PbV4Se8 (C2/m, monoclinic) was studied in r2SCAN, where its DOS at E_F with SOC equals 0.38 per eV per atom.
CoRh12Ir3 (P4/mmm, tetragonal) was studied in r2SCAN, where its DOS at E_F with SOC equals 1.07 per eV per atom and its binding energy per atom relative to free atoms (SOC included) equals 5.44 eV per atom.